First-principles data

Compound  Symmetry  Case  Method  CV(298 K) from r2SCAN harmonic phonons [J/(mol K)]  observed
CaFe2O4-type BaLa₂O₄  -  element: Ba  r2SCAN, harmonic, at constant volume  155.4  -
ScOCl  P4/nmm  -  r2SCAN+rVV10, harmonic, at constant volume  60.9  -
trigonal Cs₃Zn₄Sb₅O₁₈  P321  element: Cs  r2SCAN+rVV10, harmonic, at constant volume  579  -
marcasite-type OsP₂  Pnnm  -  r2SCAN, harmonic, at constant volume  61.5  heat capacity = 71.14 J/(mol K) (orthorhombic, 298 K)
monoclinic Sr₂AlSbO₆  C2/m  element: Sb  r2SCAN, harmonic, at constant volume  193  -
hexagonal NaTlS₂  P6₃/mmc  element: Na  r2SCAN, harmonic, at constant volume  94.8  -
tetragonal NaCuSe  P4/nmm  element: Cu  r2SCAN, harmonic, at constant volume  72.3  -
rhombohedral LiPt₂Cu  R3̄m  -  r2SCAN, harmonic, at constant volume  91.6  -